DFT results

| formula | space group | functional | unit cell volume [Å³] | number of atoms in the cell |
|---|---|---|---|---|
| ScY2MgN | P4/mmm | r2SCAN+D3(BJ) | 106.4 | 5 |